Within r2SCAN meta-GGA, ScAgIn2 [P4/mmm, tetragonal] is found to have a total spin moment of 0.00 μB per formula unit.